DFT results

## Hg7S5SeTe (R3m)
r2SCAN meta-GGA results
ΔE_f: -0.18 eV/atom

## PbZnSr2S4 (P2/m)
mBEEF results
ΔE_f: -1.36 eV/atom

## HgCdSTe (R3m)
DFT (PBEsol) results
ΔE_f: -0.31 eV/atom

## PdMoV2 (P4/nmm)
DFT-LDA results
remark: doubtful: it includes the strain energy of another functional's geometry
ΔE_f: -0.15 eV/atom